Simulation summary

Within SCAN, Nb (Fm-3m) is found to have a volume of the unit cell (4 atoms) of 73.98 Å³.

Within MACE-MPA-0 (machine-learned potential), GeSi<sub>5</sub> (Imm2, orthorhombic) is found to have a conventional cell volume (Z = 2) of 250.6 Å³.

Within GGA-PBEsol, Ga<sub>4</sub>Cu (P3<sub>1</sub>21, trigonal) is found to have a cell volume (Z = 3) of 246.4 Å³.

Co<sub>3</sub>Mn<sub>2</sub>Ge (P-3m1, trigonal) was studied in PET-OMat-S (machine-learned potential), where its conventional cell volume equals 140.2 Å³, its number of formula units Z equals 2 and its volume per atom equals 11.68 Å³.

Within SevenNet-0 (machine-learned potential), Al<sub>2</sub>NiIr<sub>2</sub>Ru<sub>3</sub> (P4/mmm, tetragonal) is found to have a volume of the unit cell (8 atoms) of 109.3 Å³.

NbSTe (F-43m, cubic) was studied in mBEEF, where its cell volume V (48 atoms) equals 1206 Å³.

Within PET-OMat-S (machine-learned potential), CoFe<sub>7</sub> (Cmmm, orthorhombic) is found to have a unit cell volume of 182.9 Å³ and a number of atoms in the cell of 16.

Within r²SCAN, La6Cu3Ni (Amm2) is found to have a unit cell volume of 535.1 Å³ and a number of formula units Z of 2.

Within r²SCAN, TaNb5C6 (P63/mcm) is found to have a unit cell volume of 268.6 Å³, a number of formula units Z of 2 and a volume per atom of 11.19 Å³.

Within HSE, GaZn<sub>2</sub>Ti<sub>3</sub> (Cmmm, orthorhombic) is found to have a volume of the conventional unit cell of 185.2 Å³, a number of atoms in the cell of 12 and a volume per atom of 15.43 Å³.

rutile MoO<sub>2</sub> was studied in MACE-MPA-0 (machine-learned potential), where its unit-cell volume equals 73.18 Å³, its number of formula units Z equals 2 and its volume per atom equals 12.20 Å³.

Within r²SCAN, GaAl<sub>3</sub>Se<sub>6</sub> (Cm, monoclinic) is found to have a unit-cell volume of 558.6 Å³ and a number of formula units Z of 2.

Within r²SCAN, Ga<sub>2</sub>Co<sub>4</sub>TaSc (P-6m2, hexagonal) is found to have a unit cell volume of 111.7 Å³ and a number of formula units Z of 1.

Within r²SCAN, RuV<sub>5</sub> (Cmmm, orthorhombic) is found to have a unit-cell volume of 158.0 Å³ and a number of formula units Z of 2.

Within GGA-PBEsol, half-Heusler IrTiSb (F-43m, cubic) is found to have a cell volume V (Z = 4) of 227.6 Å³.

Within MACE-MPA-0 (machine-learned potential), TiBiO<sub>3</sub> (P4mm, tetragonal) is found to have a cell volume of 65.18 Å³ and a number of atoms in the cell of 5.